Q: What does r2SCAN give for Y3Ir2Si4 (C2/m, No. 12)?
A: The product of resistivity and electron mean free path along the least favourable axis is 36.3 ×10⁻¹⁶ Ω m².

Task: estimate the r2SCAN result for ZrFe3Zn9 (C2/m, No. 12).
Answer: product of resistivity and electron mean free path along the least favourable axis 23.9 ×10⁻¹⁶ Ω m² and current spin polarisation P -3 %

Task: estimate the r2SCAN result for Ge13Si16P3 (P1, No. 1).
Answer: product of resistivity and electron mean free path along the least favourable axis 86.8 ×10⁻¹⁶ Ω m²

Q: What does r2SCAN give for La5Y7 (C2/m, No. 12)?
A: The product of resistivity and electron mean free path along the least favourable axis is 32.6 ×10⁻¹⁶ Ω m².